Simulation summary

GGA-PBEsol run on FeYSr2O6 [Fm-3m] (remark: not the ground state) finished: conventional cell volume (40 atoms) = 510.3 Å³